First-principles data

Crystal  Symmetry  Functional  Remark  Result
Na3La2(BO3)3  Amm2  r²SCAN  signs depend on the cell's orientation  ionic part of the EO coefficient r33 -1.73 pm/V; ionic part of the EO coefficient r51 1.18 pm/V; ionic part of the EO coefficient r13 0.89 pm/V; ionic part of the EO coefficient r23 0.94 pm/V; ionic part of the EO coefficient r42 0.08 pm/V
C5A3 (pentacalcium trialuminate)  -  r²SCAN  signs depend on the cell's orientation  ionic part of the EO coefficient r51 0.59 pm/V; ionic part of the EO coefficient r23 -0.20 pm/V; ionic part of the EO coefficient r42 0.26 pm/V; ionic part of the EO coefficient r13 0.13 pm/V; ionic part of the EO coefficient r33 -0.09 pm/V
tetragonal Al2BiAs  I-42d  r²SCAN and r²SCAN+rVV10  signs depend on the cell's orientation  ionic part of the EO coefficient r41 -0.71 pm/V; ionic part of the EO coefficient r63 -0.86 pm/V